Computed values

Q: What does r2SCAN+U give for melilite-type Ba2FeGe2O7?
A: The largest phonon frequency in the Brillouin zone is 843 cm-1, the frequency of the highest longitudinal optical (LO) mode at the Γ point is 843 cm-1, the average phonon frequency is 327 cm-1, the ΘD from the first moment of the phonon DOS is 627 K, the widest phononic band gap is 180 cm-1 and the zero-point vibrational energy (ZPVE) is 60.8 meV per atom.

Task: estimate the r2SCAN+U result for ZnInMoO4 (Imma, No. 74).
Answer: largest phonon frequency in the Brillouin zone 633 cm-1, frequency of the highest longitudinal optical (LO) mode at the Γ point 613 cm-1, average phonon frequency 335 cm-1, ΘD from the first moment of the phonon DOS 643 K, widest phononic band gap 32 cm-1 and zero-point vibrational energy (ZPVE) 62.3 meV per atom

In experiments on BaFe2Se3 (Pnma), the Debye temperature is 435 K (powder, from Debye-model fit to temperature dependence of 57Fe centre shift, Mössbauer centre shift).
Task: estimate the r2SCAN+rVV10 result for BaFe2Se3 (Pmc21).
Answer: largest phonon frequency in the Brillouin zone 300 cm-1, frequency of the highest longitudinal optical (LO) mode at the Γ point 300 cm-1, average phonon frequency 144 cm-1, ΘD from the first moment of the phonon DOS 277 K, widest phononic band gap 10 cm-1 and zero-point vibrational energy (ZPVE) 26.8 meV per atom

As measured, Pd2Si (P-62m) has a Debye temperature of 337 K (calorimetric, low-temperature specific heat).
Q: What does r²SCAN give for hexagonal dipalladium silicide?
A: The largest phonon frequency in the Brillouin zone is 410 cm-1, the average phonon frequency is 183 cm-1, the ΘD from the first moment of the phonon DOS is 352 K, the widest phononic band gap is 59 cm-1, the zero-point vibrational energy (ZPVE) is 34.1 meV per atom and the specific heat at constant volume at 298 K is 0.287 J/(g K).